Computed values

Q: What does r²SCAN give for BeHgGe2As4 in I-4?
A: The density is 6.05 g/cm³, the energy above competing phases is 59 meV/atom and the cohesive energy is 3.02 eV/atom.

Q: What does r²SCAN give for Cu₂GaTe₃ in #9?
A: The density is 6.07 g/cm³, the energy above competing phases is -3 meV/atom, the cohesive energy is 3.17 eV/atom and the states at Fermi level is 0.41 per eV per atom.

Q: What does r2SCAN+rVV10 give for amorphous Ge₃₆P₇Se₅₁S₆ (remark: a learned potential made the glass)?
A: The density is 4.20 g/cm³.

Task: estimate the r2SCAN+rVV10 result for MgTaSbO₆ in #143.
Answer: density 6.89 g/cm³, energy above competing phases 33 meV/atom and cohesive energy 5.91 eV/atom

Q: What does r²SCAN give for KBa₂Pt₈ in #8 (ISPIN = 1)?
A: The density is 14.03 g/cm³, the cohesive energy is 5.16 eV/atom and the states at Fermi level is 0.409 per eV per atom.

Q: What does r²SCAN give for BaGa₁₂O₁₉ (barium hexagallate) in #186?
A: The density is 6.31 g/cm³, the energy above competing phases is 0 meV/atom and the cohesive energy is 4.99 eV/atom.

Task: estimate the r²SCAN result for Ca2Au4Zn3Ga in P-4m2.
Answer: density 9.34 g/cm³

Task: estimate the a learned potential result for amorphous Si70Sc20Ti10 oxide.
Answer: density 2.476 g/cm³, number density 67.728 atoms/nm³ and mean coordination of the cations 4.327